Computed values

Na₃Li₃Fe₂F₁₂ fluoride garnet | r2SCAN | unit cell volume: 1861 Å³ | number of formula units Z: 8
PbSi2 (space group P3m1) | r2SCAN | unit cell volume: 313.3 Å³ | number of atoms in the cell: 12
zinc orthostannate (Zn₂SnO₄) (space group Pbam) | PET-OMAD-S (machine-learned potential) | unit cell volume: 161.9 Å³ | number of formula units Z: 2
VPtSi (space group F4̄3m) | PET-OMat-S (machine-learned potential) | unit cell volume: 197.5 Å³ | number of formula units Z: 4
HfSiC₂ (space group R3m) | SCAN | unit cell volume (hexagonal axes, 12 atoms): 156.5 Å³ | volume per atom: 13.04 Å³
Cu₁₆Cd₇NiSn₈S₃₂ (space group Fmm2) | r²SCANh | unit cell volume: 5366 Å³ | number of atoms in the cell: 256
Ga₂PN (space group P4̄m2) | r2SCAN | unit cell volume: 61.78 Å³ | number of atoms in the cell: 4
half-Heusler LiGaSi | PBE | unit cell volume (Z = 4): 205.9 Å³
SnPbO2 (space group Pmn21) | rev-vdW-DF2 | unit cell volume (Z = 2): 151.8 Å³
Mn2PuO6 (space group Pnnm) | r²SCAN+U | unit cell volume (Z = 2): 221.0 Å³ | volume per atom: 12.28 Å³
Ag2ZnSnS4 (space group I-42m) | PBEsol+D3(BJ) | unit cell volume: 347.6 Å³ | number of atoms in the cell: 16
Sr₂RuSnO₆ (space group P4/mbm) | PBE (remark: doubtful) | unit cell volume: 263.2 Å³ | number of formula units Z: 2
Ag₂GeS₃ (space group Cmc2₁) | PET-OMat-S (machine-learned potential) | unit cell volume: 550.3 Å³ | number of atoms in the cell: 24
Dy6TlSi2 (space group P-62m) | r2SCAN | unit cell volume (9 atoms): 238.0 Å³ | volume per atom: 26.44 Å³
InCuO (space group P2₁/m) | SevenNet-0 (machine-learned potential) (remark: doubtful: it relaxed to a cell whose proportions differ from the given one's by over 8%) | unit cell volume: 200.3 Å³ | number of formula units Z: 4
Co₃Fe (space group P4/mmm) | EAM (force field) (remark: not the ground state) | unit cell volume (8 atoms): 90.10 Å³